LiTl3Cl6 [Fm-3m] by rev-vdW-DF2 -> calculated density 5.25 g/cm3, energy above the convex hull of competing phases 17 meV/atom